Simulation summary

According to HSE06, tetragonal RaMn₂Bi₂ (I4/mmm) (remark: not the ground state) has a magnetic moment of 9.62 μB/formula unit. According to r2SCAN, triclinic K₆CuSi₂O₈ (P-1) has a magnetic moment of 0.00 μB/formula unit. According to r2SCAN+rVV10, boric oxide-I has a magnetic moment of 0.00 μB/formula unit. At the r2SCAN+rVV10 level, kesterite Cu₂MnGeS₄ shows a magnetic moment of 0.00 μB/formula unit.